| formula | symmetry | system | functional | result |
|---|---|---|---|---|
| ordered HgSe0.75S0.25 | Pmn21 | - | r2SCAN meta-GGA | ρ_calc 7.76 g/cm3; signed distance to the hull of all other phases (positive above) 16 meV atom⁻¹; E_coh per atom 1.79 eV atom⁻¹; total density of states (TDOS) at E_F 0.01 per eV per atom |
| Cu2MgS2 | P-3m1 | electrons | HSE06 + SOC | thermoelectric power at 300 K and a carrier density of 1e+18 cm⁻³ -286 uV/K; thermoelectric power at 300 K and a carrier density of 1e+19 cm⁻³ -116 uV/K; thermoelectric power at 300 K and a carrier density of 1e+20 cm⁻³ -30 uV/K |